Computed values

P42/mnm RuO2 (110) with a Fm-3m Ca (100) overlayer by r2SCAN+rVV10 => ideal work of separation 3.50 J m-2, minimum interfacial distance 2.16 Å, interfacial contact potential -2.64 eV
SnAg3La4 in I4/mmm, tetragonal by r2SCAN => unscreened Drude plasma energy 2.69 eV, minimum unscreened ħω_p over polarizations 2.64 eV, lowest-energy plasmon 11.14 eV, localised surface plasmon Q factor (−ε1/ε2) for 633 nm light 0.36, solar-weighted absorptance of an optically thick sample 44 %, T_lum (film thickness 10 nm) 36 %
Lu2Ge2O7 in C2/m, monoclinic, n-type carriers by r2SCAN + spin-orbit coupling => 300 K Seebeck coefficient when doped to 1e+18 carriers per cubic centimeter -380 μV K⁻¹, 300 K Seebeck coefficient when doped to 1e+19 carriers per cubic centimeter -192 μV K⁻¹, 300 K Seebeck coefficient when doped to 1e+20 carriers per cubic centimeter -58 μV K⁻¹
Bi2Te3-type In2Te3 in R-3m by MS-B86bl => density of states within about 0.4 eV of the Fermi energy 0.336 states/eV per atom
amorphous Al25Si12.5O62.5 (at.%), vacancy on the O site, averaged over sites by r2SCAN (remark: the same calculation in HSE06 failed its lab check; a learned potential made the glass) => (2+/+) level relative to the valence band maximum 3.22 eV, (+/0) level relative to the valence band maximum 1.83 eV, (0/-) level relative to the valence band maximum 4.52 eV, (-/2-) level relative to the valence band maximum 4.42 eV, (2+/0) level relative to the valence band maximum 2.52 eV, (0/2-) level relative to the valence band maximum 4.47 eV
P63/mmc PdTe (0001) with a Fm-3m Pt (111) overlayer, fit 2 by r2SCAN+rVV10 => ideal work of separation 2.24 J m-2, minimum interfacial distance 2.53 Å, interfacial contact potential 0.942 eV
Sb3Se4 in C2/m by r2SCAN+rVV10 => stiffness coefficient c46 16.1 GPa
TiRhCuSn in F-43m by r2SCAN => wavenumber of the lowest-lying optical phonon at the Brillouin zone centre (negative if imaginary) 105.9 cm⁻¹